Bi2Hf6Ru (#189) by r²SCAN => avg. Bader vol. (Hf) 18.1 Å3, avg. Bader vol. (Ru) 25.7 Å3, avg. Bader vol. (Bi) 30.9 Å3
Zr2Au3Ga (Fmmm) by r²SCAN => modulus of elasticity in shear 54.0 GPa, E-modulus 144 GPa, Poisson coefficient 0.33, calculated density 12.8 g/cm^3, K 140 GPa, AU 0.68
melt-quenched amorphous Al0.4Si0.3Y0.3O1.37N0.19 by r2SCAN+rVV10 (remark: a learned potential made the glass) => Cahill–Pohl κ_min at 300 K 1.1 W/(m K), Cahill-Pohl lower limit to the thermal conductivity at high T 1.4 W/(m K), speed of sound (longitudinal) 6.47 km/s, shear-wave velocity VS 3.43 km/s
Cl6Li2MnTl (#2) by r2SCAN+U+rVV10 => electron effective mass at 17° from the b axis 0.99 m_e, electron m* at 18° relative to [10−1] 1.6 m_e, electron m* at 13° relative to [1−11] 8.5 m_e
AgGaS3Zn (#8) by r²SCAN => lattice parameter a 12.93 Å, cell parameter along the b axis 3.799 Å, lattice parameter c 5.665 Å
I41/amd HfSiO4(101) on R-3m MgB9N(01-15) by r2SCAN+rVV10 => work of separation 2.56 J m-2, minimum distance across the interface d_min 1.44 Å, interfacial dipole -1.09 eV
LiTlRuH6 (P312) by r²SCAN => calculated Eg (direct) 1.636 eV
CaGe2O5 (#55) by r²SCAN => rms displacement u_rms of O along [100] at T = 298 K 0.077 Å, root mean square displacement (RMSD) of O along the crystallographic b axis at 298 K 0.069 Å, root mean square atomic displacement (O, ∥ c, 298 K) 0.064 Å
AgCuSn2Te4 (#42) by r2SCAN+rVV10 => avg. Bader vol. (Ag) 25.0 Å3, avg. Bader vol. (Cu) 17.3 Å3, avg. Bader vol. (Sn) 26.9 Å3, avg. Bader vol. (Te) 37.8 Å3
As3Cd2PSn2 (#5) by r2SCAN + SOC (remark: The undoped crystal's own electrons and holes change the coefficient by 10 μV/K or more up to 10¹⁸ per cm³ at 300 K, up to 10¹⁹ at 600 K and up to 10¹⁹ at 900 K, and the second set's often at heavier doping and lower temperature too. Those values, of which some even have their sign reversed, hang on the gap, and on giving electrons and holes the same relaxation time. r2SCAN usually makes a gap too narrow. HSE06 gives these bands a gap of 0.50 eV) => Seebeck coefficient along the maximum-conductivity direction at zero doping and T = 300 K -203 uV/K, Seebeck coefficient along the maximum-conductivity direction at zero doping and T = 600 K -118 uV/K, Seebeck coefficient along the maximum-conductivity direction at zero doping and T = 900 K -85 uV/K, intrinsic Seebeck coefficient along the second most conductive axis at 300 K -233 uV/K, intrinsic Seebeck coefficient along the second most conductive axis at 600 K -127 uV/K, intrinsic Seebeck coefficient along the second most conductive axis at 900 K -94 uV/K
BaPd4Ag2 (I4/mmm) by r²SCAN => ρλ product along the least favorable axis 23.9 ×10⁻¹⁶ Ω m²
sodium(110) deposited on TiO2-ended cubic perovskite-type strontium titanate (001) by r2SCAN+rVV10 with HSE06 band edges => Schottky barrier height for electrons -0.16 eV
Ba6Au3Ge (P21/m) by r²SCAN => avg. Bader vol. (Ba) 35.5 Å3, avg. Bader vol. (Au) 49.3 Å3, avg. Bader vol. (Ge) 50.4 Å3
Br8CeCsK2 (#10) by r2SCAN+rVV10 => free-carrier plasma frequency 2.03 eV, √⟨v_F²⟩ 6.03 ×10⁵ m/s, product of electrical resistivity ρ and carrier mean free path λ 129 ×10⁻¹⁶ Ω m², lowest plasma frequency ωp 0.04 eV, largest intraband plasma frequency 3.51 eV, resistivity scaling figure of merit ρλ for the best axis 43.7 ×10⁻¹⁶ Ω m²
CuEuSb (#194) by r²SCAN => μ_Eu 6.88 μB, μ_Sb -0.04 μB
BiF5Ni (#15) by r2SCAN+U (remark: has imaginary modes) => largest imaginary phonon frequency -22 cm⁻¹, frequency of the highest phonon mode 581 cm⁻¹, highest zone-centre LO frequency 572 cm⁻¹
ScCoNiP2 (I-4m2) by r²SCAN (remark: metallic, and in good metals electrons carry most of the heat) => Pugh's ductility index (B/G) 1.83, vl 7.09 km/s, shear-wave speed cs 3.99 km/s, average elastic wave velocity vm 4.44 km/s, Debye temperature θD 565 K, κph,min 1.5 W/(m K)
YNb3S6 (P63/mcm), electrons by HSE06 + SOC => thermoelectric power at 600 K and a carrier density of 1e+18 cm⁻³ -581 uV/K, thermoelectric power at 600 K and a carrier density of 1e+19 cm⁻³ -383 uV/K, thermoelectric power at 600 K and a carrier density of 1e+20 cm⁻³ -194 uV/K
Na5O6U (#12) by r²SCAN => nearest-neighbour U–O distance 2.04 Å, nearest-neighbour Na–O distance 2.33 Å
HfPt3Ti (#63) by r²SCAN => DOS near EF (about ±0.4 eV) 0.541 states/eV per atom, excess enthalpy over a mechanical mixture of I4/mmm Hf2Pt3 and I4/mmm Ti2Pt3 7.678 meV per atom
lithium aluminum telluride (#164) by PBEsol => static εr 21
HfPdRhZr (#216) by r²SCAN => mean net atomic charge of Hf from Bader analysis 1.57 e, mean net atomic charge of Zr from Bader analysis 1.58 e, mean net atomic charge of Rh from Bader analysis -1.74 e, mean net atomic charge of Pd from Bader analysis -1.42 e
Au3Ti2 (#129) by MACE-MPA-0 (machine-learned potential) (remark: without LO-TO splitting) => maximum zone-center phonon frequency (no LO-TO splitting) 247 cm⁻¹
melt-quenched amorphous In2O3-Ga2O3 (25 mol% Ga2O3, balance In2O3) by r2SCAN+rVV10 (remark: a learned potential made the glass) => high-frequency dielectric constant 4.34, ε_static 16.4
F9InTl3V2 (#12) by r2SCAN+U => net magnetic moment μ 0.0 Bohr magnetons per atom
MnV4W (#10) by r²SCAN => mean net atomic charge of V from Bader analysis 0.44 e, mean net atomic charge of W from Bader analysis -1.05 e, mean net atomic charge of Mn from Bader analysis -0.71 e
Ru6Y5Zr (#71) by r²SCAN => mean net atomic charge of Y from Bader analysis 1.50 e, mean net atomic charge of Zr from Bader analysis 1.49 e, mean net atomic charge of Ru from Bader analysis -1.50 e
Cu3O4Ti (#8), (010)-oriented surface, d_slab = 5.9 Å by PBEsol => E_vac − E_VBM 5.6 eV
ordered Sn0.5Ge0.5O2 (#65) by HSE06 => calculated band gap Eg 3.1 eV
O6PuSrY (#163) by r2SCAN+U => E_VBM − E_VBM(opposite spin) 0.08 eV, opposite-spin conduction band edge above the CBM 0.20 eV
PtSeS (P21/m) by r2SCAN+rVV10 => electric field gradient (EFG) Vzz at selenium nuclei -8.05 ×10²¹ V/m², selenium electric field gradient (EFG) asymmetry parameter 0.00, electric field gradient (EFG) Vzz at sulfur nuclei -5.85 ×10²¹ V/m², sulfur electric field gradient (EFG) asymmetry parameter 0.01, size of the S NMR quadrupolar coupling CQ 9.82 MHz, highest S NQR frequency 4.91 MHz
InN2SnZr4 (#187) by r²SCAN => avg. Bader vol. (Zr) 14.7 Å3, avg. Bader vol. (In) 27.6 Å3, avg. Bader vol. (Sn) 27.2 Å3, avg. Bader vol. (N) 12.7 Å3